1. MgMnP2O7 (space group C2), at 300 K: r²SCAN+U third-order anharmonic force in classically sampled thermal configurations as a percent of the harmonic force 13
2. C13H15ClMoO3 (space group P-1): r²SCAN+rVV10 shifted to the HSE06 gap direct absorption edge (α = 1 μm⁻¹) 3.26 eV, theoretical energy difference ΔE (absorption onset minus band gap) 0.00 eV, direct absorption edge (α = 10 μm⁻¹) 3.30 eV, α_direct at λ = 589 nm 0.00 per μm, limiting efficiency of a 0.5-micrometre-thick solar cell based on the direct absorption spectrum 1.9 %
3. Ag3B6O10I (space group No. 62): r²SCAN electron mass parallel to the a-axis 0.58 m_e, electron effective mass along b 0.77 m_e, m_e*[001] 0.80 m_e
4. MnZnO2 (space group No. 122), temp. 300 K: r²SCAN+U third-order anharmonic force in classically sampled thermal configurations as a percent of the harmonic force 24, 100 × τ_4ph⁻¹/τ_total⁻¹ for heat-carrying modes 18, percentage of κ_lat carried by phonon coherences 2
5. CdNaSbS3 (space group No. 15): r²SCAN modulus of elasticity in shear 15 GPa, elastic modulus 37 GPa
6. Fe3Mn (space group No. 10): WC total magnetic moment per atom 1.7 μB/atom
7. anatase (titania), Au interstitial defect, optimal growth conditions for forming the defect: r²SCAN with HSE06 band edges (remark: further charges may be stable) formation energy in the +3 charge state with the Fermi level at the valence band maximum -3.38 eV
8. Nb7Ta5 (space group No. 65): r²SCAN elastic stiffness constant C11 264 GPa, elastic stiffness constant C12 147 GPa, elastic stiffness constant C13 146 GPa, elastic stiffness constant C22 265 GPa, elastic stiffness constant C23 150 GPa, elastic stiffness constant C33 265 GPa
9. C8H24N4P4 (space group No. 88): r²SCAN+rVV10 electric field gradient (EFG) V_zz at phosphorus nuclei 1.01 ×10²¹ V/m², η_Q(P) 0.39, electric field gradient (EFG) V_zz at nitrogen nuclei 5.71 ×10²¹ V/m², η_Q(N) 0.36, abs(C_Q) for N 2.82 MHz, highest NQR transition frequency for N 2.37 MHz
10. FeDy2C4 (space group No. 72): r²SCAN elastic stiffness constant C44 55.1 GPa, elastic stiffness constant C55 74.8 GPa, elastic stiffness constant C66 45.2 GPa
11. Al2ZnCuY (space group No. 107): HSE12s lowest zone-centre optic mode frequency (negative when imaginary) 115.1 cm⁻¹
12. AlRuY (space group No. 62): r²SCAN imaginary dielectric function ε_2 (interband only) at 3 eV 12, imaginary dielectric function ε_2 (interband only) at 5 eV 6.1
13. GeScSbSe (space group P3m1): r²SCAN+D3(BJ) hole effective mass (harmonic mean over directions) 1.730 m_e
14. ZnSrBaGe (space group No. 160): LDA density of electronic states g(E) within roughly 0.2 eV on either side of the Fermi level 0.487 states/eV per atom, mean Fermi velocity ⟨v_F⟩ 2.882 10⁵ m/s
15. Li3AgSr4As4 (space group I-42m): PBE0 (remark: doubtful: it includes the strain energy of another functional's geometry) mixing energy relative to LiSrAs and AgSrAs in the P4/nmm structure -5.613 meV atom⁻¹
16. Cd4S3Te (space group No. 6): r²SCAN (remark: without LO-TO splitting) highest optical phonon frequency at Γ 281 cm⁻¹